amorphous Al92Hf8 oxide | r2SCAN with HSE06's shift (remark: a learned potential made the glass) | computed Tauc gap: 5.944 eV | refractive index at 633 nm: 1.723
Ge–Te–Se glass (17 at.% Ge, 45 at.% Te and 38 at.% Se) | r2SCAN with HSE06's shift (remark: a learned potential made the glass; this method failed a lab check: Tauc gap, between like materials) | computed Tauc gap: 0.882 eV